DFT results

compound	space group	case	experiment	theory	remark	result
tetragonal Ge3Nb5	I4/mcm, No. 140	-	density 8.55 g/cm³ (W5Si3 type, X-ray density)	r2SCAN	-	energy above hull (E_hull) 13 meV/atom; cohesive energy (E_coh) 6.02 eV atom⁻¹; electronic density of states at the Fermi level N(EF) 0.45 per eV per atom; Sommerfeld constant without mass enhancement 8.48 mJ/(mol K²); mass per unit volume 8.50 g/cm3
Fe55Y20Si12B13 glass (at.%)	-	-	-	r2SCAN	a learned potential made the glass	vibrational entropy at room temperature 3.42 k_B per atom; zero point energy EZP 42.8 meV/atom
hexagonal LaSi3Ta	P63/mmc, No. 194	-	-	r2SCAN	-	energy above hull (E_hull) 15 meV/atom; cohesive energy (E_coh) 5.82 eV atom⁻¹; electronic density of states at the Fermi level N(EF) 0.48 per eV per atom; Sommerfeld constant without mass enhancement 5.60 mJ/(mol K²); mass per unit volume 6.92 g/cm3; ΔHf (incl. SOC) -0.640 eV atom⁻¹
tetragonal B2CrW2	P4/mbm, No. 127	-	-	r2SCAN	-	energy above hull (E_hull) 0.0 meV/atom; cohesive energy (E_coh) 6.73 eV atom⁻¹; electronic density of states at the Fermi level N(EF) 0.47 per eV per atom; Sommerfeld constant without mass enhancement 5.60 mJ/(mol K²); mass per unit volume 13.9 g/cm3; ΔHf (incl. SOC) -0.354 eV atom⁻¹
orthorhombic Nb14RhSn	Cmmm, No. 65	-	-	r2SCAN	-	energy above hull (E_hull) 51 meV/atom; cohesive energy (E_coh) 6.27 eV atom⁻¹; electronic density of states at the Fermi level N(EF) 0.92 per eV per atom; Sommerfeld constant without mass enhancement 34.9 mJ/(mol K²); mass per unit volume 8.82 g/cm3; ΔHf (incl. SOC) -0.095 eV atom⁻¹
amorphous In18Sb6Se76 (at.%)	-	-	-	r2SCAN+rVV10	a learned potential made the glass	vibrational entropy at room temperature 5.24 k_B per atom; zero point energy EZP 23.2 meV/atom
monoclinic Co2GaGe2	C2/c, No. 15	-	-	r2SCAN	-	energy above hull (E_hull) 130 meV/atom; cohesive energy (E_coh) 4.00 eV atom⁻¹; electronic density of states at the Fermi level N(EF) 0.28 per eV per atom; Sommerfeld constant without mass enhancement 3.35 mJ/(mol K²); mass per unit volume 7.76 g/cm3
triclinic F7SbSr	P-1, No. 2	-	-	r2SCAN	-	constant-volume heat capacity at 50 K 48.6 J/(mol K); constant-volume heat capacity at 100 K 102.6 J/(mol K); constant-volume heat capacity at 200 K 159.3 J/(mol K); constant-volume heat capacity at 298 K 186.3 J/(mol K); constant-volume heat capacity at 600 K 212.4 J/(mol K); constant-volume heat capacity at 1000 K 219.6 J/(mol K)
tetragonal CoNi2W	I4/mmm, No. 139	(1 0 0) face, film thickness 3.5 Å	-	PBEsol+DMFT	-	Sommerfeld constant 21.380 mJ/(mol K²)
rhombohedral Co3Mg2Sb	R-3m, No. 166	-	-	r2SCAN	-	energy above hull (E_hull) 223 meV/atom; cohesive energy (E_coh) 3.35 eV atom⁻¹; electronic density of states at the Fermi level N(EF) 0.42 per eV per atom; Sommerfeld constant without mass enhancement 5.88 mJ/(mol K²); mass per unit volume 6.26 g/cm3; ΔHf (incl. SOC) 0.009 eV atom⁻¹
orthorhombic ErGaIr	Pnma, No. 62	-	-	r2SCAN	4f levels left out	energy above hull (E_hull) 0.0 meV/atom; electronic density of states at the Fermi level N(EF) 0.50 per eV per atom; Sommerfeld constant without mass enhancement 3.51 mJ/(mol K²); mass per unit volume 12.87 g/cm3; ΔHf (incl. SOC) -0.997 eV atom⁻¹
AgCuAl2Te4	I-42m	-	-	r2SCAN	-	min. optical phonon freq. at Γ (imag. as negative) 49.47 cm^-1; isotropically averaged linear thermal expansion coefficient (TEC) at room temperature 7.941 ×10⁻⁶ K⁻¹; Grüneisen constant γ at room temperature 0.924; heat capacity at constant pressure (300 K) 189.84 J/(mol K); entropy at 298.15 K 315.52 J/(mol K)
Sc2BiSe	R3m	-	-	r2SCAN	-	energy above hull (E_hull) 104 meV/atom; cohesive energy (E_coh) 4.46 eV atom⁻¹; electronic density of states at the Fermi level N(EF) 0.59 per eV per atom; Sommerfeld constant without mass enhancement 5.60 mJ/(mol K²); mass per unit volume 6.61 g/cm3; ΔHf (incl. SOC) -1.226 eV atom⁻¹
AuIn2 with 3/7 of the Au sublattice occupied by Cu	-	-	-	r2SCAN	-	volume change vs. the unreacted elements -0.388 %; enthalpy of formation -0.209 eV/atom; signed distance to the convex hull of competing phases (negative if stable) -0.023 eV/atom
CsAg2MoCl8	P-1	-	-	r2SCAN+U+rVV10	-	energy above hull (E_hull) 56 meV/atom; electronic density of states at the Fermi level N(EF) 0.22 per eV per atom; Sommerfeld constant without mass enhancement 6.4 mJ/(mol K²); mass per unit volume 3.81 g/cm3
monoclinic AlLaO3	P21/m, No. 11	-	La2Al2O6 (R-3c): heat capacity 185.29 J/(mol K) (298 K); AlLaO3 (phase not stated): linear thermal expansion coefficient 10 10⁻⁶/K (indicative value)	r2SCAN	-	min. optical phonon freq. at Γ (imag. as negative) 97.48 cm^-1; isotropically averaged linear thermal expansion coefficient (TEC) at room temperature 6.434 ×10⁻⁶ K⁻¹; Grüneisen constant γ at room temperature 1.060; heat capacity at constant pressure (300 K) 94.10 J/(mol K); entropy at 298.15 K 94.10 J/(mol K)
cubic CCo6Mo6	Fd-3m, No. 227	-	-	r2SCAN	-	energy above hull (E_hull) 33 meV/atom; cohesive energy (E_coh) 5.36 eV atom⁻¹; electronic density of states at the Fermi level N(EF) 0.70 per eV per atom; Sommerfeld constant without mass enhancement 21.4 mJ/(mol K²); mass per unit volume 9.69 g/cm3
triclinic Ni5Pt2Zn2	P-1, No. 2	-	-	r2SCAN	-	energy above hull (E_hull) 98 meV/atom; cohesive energy (E_coh) 4.36 eV atom⁻¹; electronic density of states at the Fermi level N(EF) 0.76 per eV per atom; Sommerfeld constant without mass enhancement 16.20 mJ/(mol K²); mass per unit volume 12.27 g/cm3; ΔHf (incl. SOC) -0.178 eV atom⁻¹
monoclinic HgSe2Zn	Cm, No. 8	-	-	r2SCAN+rVV10	-	constant-volume heat capacity at 50 K 43.2 J/(mol K); constant-volume heat capacity at 100 K 73.2 J/(mol K); constant-volume heat capacity at 200 K 91.6 J/(mol K); constant-volume heat capacity at 298 K 96.0 J/(mol K); constant-volume heat capacity at 600 K 98.8 J/(mol K); constant-volume heat capacity at 1000 K 99.6 J/(mol K)
Zr6AuZn5	Immm	-	-	r2SCAN	-	energy above hull (E_hull) 40 meV/atom; cohesive energy (E_coh) 4.07 eV atom⁻¹; electronic density of states at the Fermi level N(EF) 0.64 per eV per atom; Sommerfeld constant without mass enhancement 18.1 mJ/(mol K²); mass per unit volume 7.93 g/cm3; ΔHf (incl. SOC) -0.335 eV atom⁻¹
tetragonal CHfOZr	P4/mmm, No. 123	-	-	r2SCAN	-	min. optical phonon freq. at Γ (imag. as negative) 160.7 cm^-1; isotropically averaged linear thermal expansion coefficient (TEC) at room temperature 8.922 ×10⁻⁶ K⁻¹; linear thermal expansion coefficient perpendicular to the c axis at room temperature 10.56 ×10⁻⁶ K⁻¹; linear thermal expansion coefficient parallel to the c axis at room temperature 5.637 ×10⁻⁶ K⁻¹; Grüneisen constant γ at room temperature 2.298; heat capacity at constant pressure (300 K) 83.96 J/(mol K)
rhombohedral CoFe6Ni	R-3m, No. 166	-	-	r2SCAN	-	energy above hull (E_hull) 12 meV/atom; cohesive energy (E_coh) 4.76 eV atom⁻¹; electronic density of states at the Fermi level N(EF) 0.25 per eV per atom; Sommerfeld constant without mass enhancement 4.72 mJ/(mol K²); mass per unit volume 8.17 g/cm3
ScInTe3	R3m	-	-	a learned potential, harmonic, on a structure that the potential relaxed and DFT didn't	-	upper edge divided by lower edge of the lowest-frequency gap in the phonon spectrum computed with a machine-learning force field (1 without a gap) 1.14; ZPE (MLIP) 23.0 meV/atom; MLIP vibrational entropy S_vib at 298 K 212.0 J/(mol K)
tetragonal P3SZr2	P4mm, No. 99	-	-	r2SCAN	-	energy above hull (E_hull) 37 meV/atom; cohesive energy (E_coh) 5.32 eV atom⁻¹; electronic density of states at the Fermi level N(EF) 0.18 per eV per atom; Sommerfeld constant without mass enhancement 2.58 mJ/(mol K²); mass per unit volume 5.01 g/cm3